Simulation summary

HfFe5 (space group F-43m) / r2SCAN / Hf magnetic moment -0.54 Bohr magnetons
TlAgCu2Br4 (space group I222) / r²SCAN+rVV10 shifted to the HSE06 gap / refractive index in the long-wavelength limit 2.11 / high-frequency dielectric constant 4.46 / n(589 nm) 2.20 / static electronic birefringence 0.060 / Δn(589 nm) 0.054 / Abbe no. 17
intermetallic YAgZnIn (space group F-43m) / r2SCAN / mean Bader effective charge QB of Y 1.57 e / mean Bader effective charge QB of Ag -0.86 e / mean Bader effective charge QB of Zn -0.53 e / mean Bader effective charge QB of In -0.18 e
Cu3Al (space group P4/mmm) / r2SCAN / principal EFG component Vzz at the Al site -0.05 ×10²¹ V/m² / asymmetry parameter of the electric field gradient at Al 0.00 / Al quadrupolar coupling constant CQ (absolute value) 0.188 MHz / Al NQR frequency ν_NQR (highest line) 0.056 MHz
lithium silver lanthanum oxide LiAg2La3O6 (space group C2/m) / r²SCAN+D4 / lowest zone-centre optic mode frequency (negative when imaginary) 44.40 1/cm / orientationally averaged electronic relative permittivity εr,∞ 4.052 / mean long-wavelength refractive index 2.013
intermetallic Ca2NiCu(11-20) (space group R3m), 8.1 Å thin film / r2SCAN / electron work function 3.0 eV
SrGa2Sn2 (space group I4/mmm) / r2SCAN / principal EFG component Vzz at the Sr site -1.25 ×10²¹ V/m² / asymmetry parameter of the electric field gradient at Sr 0.00 / Sr quadrupolar coupling constant CQ (absolute value) 9.23 MHz / Sr NQR frequency ν_NQR (highest line) 1.54 MHz / principal EFG component Vzz at the Ga site -5.51 ×10²¹ V/m² / asymmetry parameter of the electric field gradient at Ga 0.00
samarium osmium silicide SmOs2Si2 (space group I4/mmm) / r2SCAN (remark: 4f moments left out) / total magnetic moment per atom 0.0 Bohr magnetons per atom
strontium cerium rhodium oxide Sr2CeRhO6 (space group P2_1/c) / r2SCAN / formation energy relative to the convex hull 25 meV per atom / cohesive energy per atom 5.65 eV per atom / density ρ 6.11 g/cm³
intermetallic VMoNi8 (space group P4/m) / AM05 / calculated E_gap 0.0 eV
Ge, Ru hopping between interstitial positions, q=0, unpaired electrons: 2 / r2SCAN / Em (3D) 0.47 eV
Sr2LaMoO6 (space group P21/c) / HSE06 / max. abs. magnetic moment per Mo atom (within atomic spheres) 0.51 Bohr magnetons
Al4NP3 (space group R3m) / optB88-vdW / lowest zone-centre optic mode frequency (negative when imaginary) 88.08 1/cm
Ca6Si2NF (space group Fm-3m), positive charge carriers (holes) / r²SCAN+SOC (remark: The undoped crystal's own electrons and holes change the coefficient by 10 μV/K or more up to 10¹⁸ per cm³ at 600 K and up to 10¹⁹ at 900 K, and the second set's often at heavier doping and lower temperature too. Those values hang on the gap, and on giving electrons and holes the same relaxation time. r2SCAN usually makes a gap too narrow. HSE06 gives these bands a gap of 0.66 eV) / maximum S²σ/τ at room temperature 9.8 ×10¹⁰ W/(m K² s) / maximum S²σ/τ at 600 K 27 ×10¹⁰ W/(m K² s) / maximum S²σ/τ at 900 K 49 ×10¹⁰ W/(m K² s)
LaScO3/K0.5Ag0.5TaO3 on K0.5Ag0.5TaO3(001) / a dielectric-dependent hybrid+SOC / valence-band edge of LaScO3 above that of K0.5Ag0.5TaO3 -0.203 eV / calculated energy gap of LaScO3 6.21 eV / calculated energy gap of K0.5Ag0.5TaO3 3.58 eV
Zr3CoIr2ZnAl2 (space group Amm2) / r2SCAN / zinc 3d occupation number per atom 9.9 / Zn 3d-band center vs. EF (occupied states) -7.11 eV / aluminum 3p occupation number per atom 2.4 / Al 3p-band center vs. EF (occupied states) -3.06 eV
barium calcium silicide BaCaSi (space group Pnma) / r2SCAN / barium 5p occupation number per atom 6.0 / occupied Ba 5p band center relative to the valence band maximum -13.76 eV / silicon 3p occupation number per atom 4.4 / occupied Si 3p band center relative to the valence band maximum -0.83 eV
lithium molybdenum oxide Li5MoO5 (space group C2/m) / r²SCAN+U / formation energy relative to the convex hull 7 meV per atom / density ρ 3.35 g/cm³
TlGeTaO5 (space group Pna2_1), temperature: 300, mass of: Tl, mass: 39.0 / Boltzmann equation in r²SCAN, with Tl's mass set to 39 / r²SCAN BTE mode-averaged phonon linewidth normalized by frequency at room temperature with mass substitution on one element 4.52 % / relative coherence contribution to the lattice thermal conductivity at room temperature (BTE, r2SCAN, one element's mass changed) 54.18 % / r2SCAN BTE 4ph share of heat-carrying phonon scattering at room temperature with mass substitution on one element 18.5 % / mean free path above which phonons carry half of the heat at room temperature (Boltzmann transport equation, r²SCAN, altered mass for one element) 10.7 nm
yttrium bismuth iron oxide Y2BiFeO7 (space group Imma) / r²SCAN+U / formation energy relative to the convex hull 20 meV per atom / density ρ 6.55 g/cm³ / formation energy E_f calculated with spin–orbit coupling (SOC) -2.502 eV per atom
intermetallic Mn5Ga8 (space group R3m) / r2SCAN / formation energy per atom -0.1 eV per atom
tetragonal Bi2O2Te(101) covered by tetragonal Zr9S2(110) / r²SCAN+rVV10 / minimum atom–atom distance between film and substrate 1.90 Å
intermetallic Fe2Ru4GaAl (space group P4/mmm) / r2SCAN / formation energy per atom -0.3 eV per atom
gallium arsenide GaAs, Se–vacancy defect pair (Se_As–V_As) / HSE06 (remark: Se_As–v_As can rearrange into a lower defect) / μ_spin(q = +2) 0 Bohr magnetons